Computed values

Crystal, Symmetry, Theory, Result
Cs2Rb4BiSb, P-6m2, r²SCAN+rVV10, volume of the unit cell (Z = 1) 413.8 Å³; volume per atom 51.72 Å³
LiNbTcBi, F-43m, r²SCANh, unit cell volume (16 atoms) 265.4 Å³
CsPbSb, P63mc, DFT (PBEsol), cell volume V (6 atoms) 251.5 Å³
Pb2ThO4, P-3m1, HSE06 hybrid DFT, cell volume V 131.4 Å³; number of formula units Z 1
CaP, Fm-3m, r2SCAN meta-GGA, unit cell volume 200.8 Å³; number of formula units Z 4; volume per atom 25.10 Å³
CuZnIn, F-43m, DFT-LDA, unit-cell volume 202.7 Å³; number of formula units Z 4
α-germanium selenide, -, DFT-LDA, volume of the unit cell (8 atoms) 169.9 Å³
monoclinic titanium monoxide, -, DFT (PBEsol), volume of the unit cell (20 atoms) 208.7 Å³
GeSi3, P3m1, Tersoff (force field), volume of the conventional unit cell 82.56 Å³; number of atoms in the cell 4
Cs2Ag2ZrTe4, C222, r²SCAN+rVV10, unit cell volume (18 atoms) 651.4 Å³
AuCu2SiS4, I-42m, DFT-LDA, unit-cell volume (Z = 2) 282.9 Å³
full-Heusler Co2HfSi, -, r²SCAN+rVV10, unit cell volume (16 atoms) 205.8 Å³
YZrSnC, P-3m1, r²SCAN+SOC, cell volume V (8 atoms) 160.6 Å³
Cs2Pt3USe6, Fmmm, r²SCAN+rVV10, unit cell volume (96 atoms) 2756 Å³; volume per atom 28.71 Å³
chromium antimonate, P21/c, r²SCAN+U, unit-cell volume (Z = 2) 130.3 Å³; volume per atom 10.86 Å³
Ti2ZnSb3, P-4m2, LAK, unit-cell volume 126.0 Å³; number of atoms in the cell 6; volume per atom 21.01 Å³